First-principles data

* orthorhombic calcium gallate in Pbcm: r²SCAN + SOC energy separation of the spin-split valence bands 0.00 meV, coefficient α of the SOC-induced valence-band spin splitting 0.00 eV Å, energy separation of the spin-split conduction bands 0.00 meV, coefficient α of the linear-in-k spin splitting in the conduction band 0.00 eV Å
* monoclinic Ag2HgS3SiTe in Cm: r²SCAN + SOC energy separation of the spin-split valence bands 16 meV, energy separation of the spin-split conduction bands 19 meV, coefficient α of the linear-in-k spin splitting in the conduction band 0.57 eV Å
* tetragonal CuLiNa2O2 in P42/mnm: r²SCAN + SOC energy separation of the spin-split valence bands 0.00 meV, coefficient α of the SOC-induced valence-band spin splitting 0.00 eV Å, energy separation of the spin-split conduction bands 0.00 meV, coefficient α of the linear-in-k spin splitting in the conduction band 0.00 eV Å
* Rb3Cd2SnF9 in P-3m1: r²SCAN + SOC energy separation of the spin-split valence bands 0.00 meV, coefficient α of the SOC-induced valence-band spin splitting 0.00 eV Å, energy separation of the spin-split conduction bands 0.00 meV, coefficient α of the linear-in-k spin splitting in the conduction band 0.00 eV Å
* monoclinic Cl5NSi2 in P21/c: r²SCAN + SOC energy separation of the spin-split valence bands 0.00 meV, coefficient α of the SOC-induced valence-band spin splitting 0.00 eV Å, energy separation of the spin-split conduction bands 0.00 meV, coefficient α of the linear-in-k spin splitting in the conduction band 0.00 eV Å
* monoclinic ClK3Te in P21/m: r²SCAN + SOC energy separation of the spin-split valence bands 0.00 meV, coefficient α of the SOC-induced valence-band spin splitting 0.00 eV Å, energy separation of the spin-split conduction bands 0.00 meV, coefficient α of the linear-in-k spin splitting in the conduction band 0.00 eV Å
* Rb2KAg3Bi2 in R-3m: r²SCAN + SOC energy separation of the spin-split valence bands 0.00 meV, coefficient α of the SOC-induced valence-band spin splitting 0.00 eV Å, energy separation of the spin-split conduction bands 0.00 meV, coefficient α of the linear-in-k spin splitting in the conduction band 0.00 eV Å
* triclinic AsGeP in P1: r²SCAN + SOC energy separation of the spin-split valence bands 16 meV, energy separation of the spin-split conduction bands 34 meV
* olivine-type sodium tetrachlorozincate: r²SCAN + SOC energy separation of the spin-split valence bands 0.00 meV, coefficient α of the SOC-induced valence-band spin splitting 0.00 eV Å, energy separation of the spin-split conduction bands 0.00 meV, coefficient α of the linear-in-k spin splitting in the conduction band 0.00 eV Å
* SrBiO2(NO3) in Cm: r²SCAN + SOC energy separation of the spin-split valence bands 0.00 meV, energy separation of the spin-split conduction bands 3 meV
* monoclinic Re3S6Tl2 in C2/c: r²SCAN + SOC energy separation of the spin-split valence bands 0.00 meV, coefficient α of the SOC-induced valence-band spin splitting 0.00 eV Å, energy separation of the spin-split conduction bands 0.00 meV, coefficient α of the linear-in-k spin splitting in the conduction band 0.00 eV Å
* CaMg30ZnO32 in P4/mmm: r²SCAN + SOC energy separation of the spin-split valence bands 0.00 meV, coefficient α of the SOC-induced valence-band spin splitting 0.00 eV Å, energy separation of the spin-split conduction bands 0.00 meV, coefficient α of the linear-in-k spin splitting in the conduction band 0.00 eV Å
* orthorhombic BiLiSr in Pnma: r²SCAN + SOC energy separation of the spin-split valence bands 0.00 meV, coefficient α of the SOC-induced valence-band spin splitting 0.00 eV Å, energy separation of the spin-split conduction bands 0.00 meV, coefficient α of the linear-in-k spin splitting in the conduction band 0.00 eV Å
* BaZnSe2 in Pmc21: r²SCAN + SOC energy separation of the spin-split valence bands 0.00 meV, coefficient α of the SOC-induced valence-band spin splitting 0.06 eV Å, energy separation of the spin-split conduction bands 0.00 meV
* triclinic C12H18Cd3N12O2S4 in P-1: r²SCAN + SOC energy separation of the spin-split valence bands 0.00 meV, coefficient α of the SOC-induced valence-band spin splitting 0.00 eV Å, energy separation of the spin-split conduction bands 0.00 meV, coefficient α of the linear-in-k spin splitting in the conduction band 0.00 eV Å
* monoclinic Ag3In2O12P3 in C2/c: r²SCAN + SOC energy separation of the spin-split valence bands 0.00 meV, coefficient α of the SOC-induced valence-band spin splitting 0.00 eV Å, energy separation of the spin-split conduction bands 0.00 meV, coefficient α of the linear-in-k spin splitting in the conduction band 0.00 eV Å